1. LaSc5In4 [P4/mmm, #123]: DFT-r2SCAN reflectivity at 450 nm 56 %, reflectivity at 550 nm 56 %, reflectivity at 633 nm 56 %, reflectivity at 650 nm 56 %